Calculated properties

1. ordered Mg0.5Cd0.5Te (R3m, no. 160): r²SCAN band gap at 300 K in r2SCAN+rVV10 1.63 eV